When LiCd4Ge5O15H (P-1) is calculated with r2SCAN, the E_hull is 1 meV per atom, the cohesion energy is 4.38 eV per atom and the crystallographic density Dx is 5.32 g/cm3.
We ran r2SCAN+rVV10 on a random alloy of W0.875Cr0.125Te2 (P63/mmc) and found that its mean nearest-neighbor W–Te bond distance is 2.73 Å and its mean nearest-neighbor Cr–Te bond distance is 2.68 Å.
We ran r2SCAN+rVV10 on CaIn2P2 (calcium indium phosphide) (P6_3/mmc) and found that its G is 40 GPa and its elastic modulus is 99 GPa.
When (I2)(AsF6) (C2/m) is calculated with HSE06, the calculated direct gap Eg^dir is 1.25 eV, the calculated band gap in the presence of spin-orbit coupling is 1.20 eV and the calculated smallest same-k valence-to-conduction gap with SOC is 1.26 eV.
We ran r2SCAN on ordered Sn0.5Ge0.5O2 (Cmmm) and found that its constant-volume specific heat capacity at 298 K is 0.418 J g⁻¹ K⁻¹.
We ran r2SCAN on Bi5Fe2O12 (bismuth iron oxide) (C2/m) and found that its minimum iron–oxygen bond distance d_min is 1.89 Å and its minimum bismuth–oxygen bond distance d_min is 2.14 Å.
We ran r2SCAN + spin-orbit coupling on p-type conduction in huntite-type YAB (remark: The holes are so heavy that they may hop rather than move in bands, which the calculation assumes) and found that its absolute Seebeck coefficient S(T = 600 K) at doping level N = 1e+18 cm⁻³ is 892 μV K⁻¹, its absolute Seebeck coefficient S(T = 600 K) at doping level N = 1e+19 cm⁻³ is 694 μV K⁻¹, its absolute Seebeck coefficient S(T = 600 K) at doping level N = 1e+20 cm⁻³ is 496 μV K⁻¹ and its absolute Seebeck coefficient S(T = 600 K) at doping level N = 1e+21 cm⁻³ is 303 μV K⁻¹.
We ran r2SCAN on Hf8CN4 (R-3m) and found that its N(EF) including spin-orbit coupling is 0.43 per eV per atom and its binding energy per atom relative to free atoms (SOC included) is 7.13 eV per atom.
When Li3Y3HfSe8 (lithium yttrium hafnium selenide) (R-3m) is calculated with r2SCAN, the electron effective mass in the ab plane is 0.46 mₑ and the electron effective mass along c is 1.4 mₑ.
We ran r2SCAN shifted to the HSE06 gap on PmPuO4 (promethium plutonium oxide) (R-3m) and found that its long-wavelength index of refraction is 2.33, its electronic contribution to the dielectric constant is 5.43, its refractive index n (λ = 589 nm) is 2.46, its long-wavelength birefringence is 0.059, its birefringence at 589 nm is 0.031 and its Abbe number Vd is 11.
We ran PBEsol on CLYC (CLYC) and found that its lowest optical phonon frequency at Γ (imaginary shown as negative) is 42.45 cm^-1.
When a film of Pd4Se (110) on PoO2 (110) is calculated with r2SCAN+rVV10, the shortest distance across the interface is 2.20 Å and the interface dipole potential step ΔV is 1.00 eV.
We ran r2SCAN+U on AlWO4 (aluminum tungsten oxide) (P2_1/c) and found that its vibrational free energy F_vib at T = 50 K is 79 meV per atom, its vibrational free energy F_vib at T = 100 K is 78 meV per atom, its vibrational free energy F_vib at T = 200 K is 72 meV per atom, its vibrational free energy F_vib at T = 298 K is 60 meV per atom, its vibrational free energy F_vib at T = 600 K is -11 meV per atom and its vibrational free energy F_vib at T = 1000 K is -158 meV per atom.
When Pb3MgS4 (P4/mmm) is calculated with HSE06 (remark: doubtful: it includes the strain energy of another functional's geometry), the enthalpy of formation is -0.7 eV per atom.
We ran HSE06+D3 on C3H12AlN (R3m) and found that its calculated smallest direct gap is 6.819 eV.
We ran PBEsol on neutral V_Sn in Ag-Cu-Co-Sn compound Ag3CuCo2Sn2 (R-3m) (32-atom cell) (remark: doubtful) and found that its net spin magnetisation per cell is 5.455 μ_B.
We ran r2SCAN on the crystalline NbTi/a-Al2O3 interface, with 2 O/nm² at the interface (remark: a learned potential made the glass) and found that its work function Φ of the detached electrode is 4.299 eV and its work of adhesion Wad for rigid separation is 3.028 J/m^2.
We ran r2SCAN+rVV10 on a film of MgF2 (110) on YCuS2 (100), coincidence cell 2 and found that its interface separation energy is 0.386 J/m^2, its shortest distance across the interface is 2.28 Å and its interface dipole potential step ΔV is -0.0868 eV.
We ran HSE06 on Au3SbTe (R3m) and found that its calculated band gap Eg is 0.0 eV.
When GeWO4 (C2/m) is calculated with QSGW with the vertex, the bandgap Eg (QSGW + vertex) is 1.57 eV and the vertex-corrected QSGW direct band gap is 2.06 eV.
When K3Fe2Se4 (potassium iron selenide) (Pnma) is calculated with r2SCAN+rVV10, the G is 13.5 GPa, the elastic modulus is 34.2 GPa, the Poisson ratio (ν) is 0.27, the crystallographic density Dx is 3.67 g/cm3, the inverse volume compressibility is 24.7 GPa and the universal anisotropy is 0.05.
We ran HSE06 on MgCeCo2P2 (magnesium cerium cobalt phosphide) (P-3m1) and found that its electronic DOS in a window of about ±0.2 eV centered on the Fermi energy is 0.187 states/eV per atom.
When GaAs5 (gallium arsenide) (Cc) is calculated with rev-vdW-DF2, the mean atomic volume is 24 Å³/atom.
When the Ni-Mo compound NiMo8 (I4/mmm) is calculated with r2SCAN, the bulk elastic modulus is 260 GPa.